Calculated properties

DyAuPb [F-43m], 197Au Mössbauer spectrum; DFT-r2SCAN; electric quadrupole splitting at the gold nucleus 0.00 mm/s